Computed values

r2SCAN run on α-magnesium dihydride (P4₂/mnm), at a pressure of 3 GPa (remark: doubtful) finished: thermal expansion coefficient across the c axis at 300 K = 2.135 10⁻⁶/K, mean Grüneisen parameter at 300 K = 0.332